DFT results

CaAu3Sn3 in P21/m, (110) surface, 8.0 Å film
functional: rMS-RPBEl
workfunction: 3.8 eV